DFT results

According to PBE, TiC/1.8 nm HfO₂/0.7 nm SiO₂ gate stack (oxygen plane: 3 N, contact plane: 4 Al, 2nd plane: 1 B) has a gate threshold voltage of 0.0929 V, a decimal logarithm of the gate-oxide leakage current density of -2.99 A/cm², a Φm,eff of 4.30 eV and a W_sep of 5.76 J m-2.